First-principles data

Crystal, Symmetry, Theory, Result
WRu2Cu, No. 63, r2SCAN meta-GGA, cell volume V 218.1 Å³; number of atoms in the cell 16
tin(II) bromide, No. 136, SCAN, cell volume V (Z = 2) 217.1 Å³; volume per atom 36.18 Å³
WNbMo4, No. 164, PET-OMat-S (machine-learned potential), cell volume V 97.33 Å³; number of atoms in the cell 6
ordered LiTa0.5Nb0.5O3, No. 38, DFT (PBEsol), cell volume V 277.8 Å³; number of atoms in the cell 20
In3Ga2PAs4, No. 44, r2SCAN meta-GGA, cell volume V 511.2 Å³; number of formula units Z 2
Ba2LaNbO6, No. 12, DFT (PBE), cell volume V (20 atoms) 328.4 Å³; volume per atom 16.42 Å³
YMgCI, No. 164, HSE06+D3, cell volume V 165.0 Å³; number of atoms in the cell 8; volume per atom 20.62 Å³
ScZnAl, No. 74, r2SCAN meta-GGA, cell volume V 206.4 Å³; number of atoms in the cell 12